Computed values

Crystal	Symmetry	Method	Cell volume [Å³]	Number of atoms in the cell	Volume per atom [Å³]
SrCuZn2Sn	Imm2, No. 44	DFT (r2SCAN)	209.7	10	20.97